Calculated properties

* Ti3Ru (space group Fm-3m), at p = 7.5 GPa: AM05 magnetic moment per atom 0.0 Bohr magnetons per atom
* Li6CoV(CO3)2(PO4)2 (space group Pm): r2SCAN+U magnetic moment per atom 0.0 Bohr magnetons per atom
* Li2Ni3Zn4 (space group P-3m1): r2SCAN magnetic moment per atom 0.0 Bohr magnetons per atom
* Zr4PtSi4 (space group P21/c): r2SCAN magnetic moment per atom 0.0 Bohr magnetons per atom
* Ta3Mn4Ga (space group P4/mmm): r2SCAN magnetic moment per atom 0.7 Bohr magnetons per atom
* B2 PdIn: r2SCAN magnetic moment per atom 0.0 Bohr magnetons per atom
* Na7Co2O6 (space group C2/c): r2SCANh (remark: in its own antiferromagnetic order) magnetic moment per atom 0.0 Bohr magnetons per atom
* La2Pt2O7 (space group Fd-3m): r2SCAN magnetic moment per atom 0.0 Bohr magnetons per atom